DFT results

- Ge4Te5Zn (P3m1), carriers: electrons: a model fitted to full electron-phonon transport (PBEsol, on bands fitted to HSE06's, with spin-orbit coupling) peak n-type power factor (PF) 32 μW/(cm K²)